{"formula": "BaCaMgSbP", "sg": "No. 36", "case": "antimony vacancy defect, in the growth that favours it most", "xc": "r2SCAN+rVV10 with HSE06 band edges", "remark": "further charges may be stable", "defect formation enthalpy with the Fermi energy at midgap [eV]": 0.86}